{"formula": "Co1 Pt1 S4", "sg": "C2/m", "xc": "r2SCAN+rVV10", "theoretical energy band gap of an isolated layer [eV]": 0.00, "theoretical single-layer bandgap for one spin direction [eV]": 1.58}